Computed values

According to r2SCAN, ThCoSi2 (space group Cmcm) has a magnetic moment of 0.00 μB/formula unit.
At the PBE level, Ag₂Co₇Sn₃ (space group #156) (remark: another spin order may be lower) shows a total spin moment per formula unit of 8.27 μB.
According to r2SCAN, BS₃Th₄ (space group #65) has a total spin moment of 0.00 μB per formula unit.
According to r2SCAN, Cs₂H₆PbRu (space group #225) has a total magnetic moment of 0.00 μB per formula unit.